First-principles data

We ran r2SCAN meta-GGA on NbMo5 (C2/m) (remark: metallic, and in good metals electrons carry most of the heat) and found that its B/G is 2.23, its longitudinal acoustic velocity is 6.42 km s⁻¹, its transverse wave speed c<sub>T</sub> is 3.40 km s⁻¹, its Debye sound velocity v<sub>D</sub> is 3.80 km s⁻¹, its Debye temperature (Θ<sub>D</sub>) is 449 K and its minimal lattice thermal conductivity (k<sub>min</sub>) is 1.2 W/m-K.
We ran r2SCAN meta-GGA on tetragonal Ca<sub>5</sub>PtAu<sub>4</sub> (P4/mmm) (remark: metallic, and in good metals electrons carry most of the heat) and found that its B/G is 2.34, its longitudinal acoustic velocity is 3.29 km s⁻¹, its transverse wave speed c<sub>T</sub> is 1.72 km s⁻¹, its Debye sound velocity v<sub>D</sub> is 1.92 km s⁻¹, its Debye temperature (Θ<sub>D</sub>) is 201 K and its minimal lattice thermal conductivity (k<sub>min</sub>) is 0.46 W/m-K.